Calculated properties

At the the Bethe-Salpeter equation for an X-ray absorption spectrum (on r2SCAN's bands) level, NaNiIO6 [P312] shows a Bethe–Salpeter O 1s photoabsorption cross section at the lowest-energy peak of 1.91 Mb.